Ca1 Hf1 N2 (No. 74) (C2/m order) was studied in r2SCAN meta-GGA, where its formation energy per atom equals -1.71 eV/atom.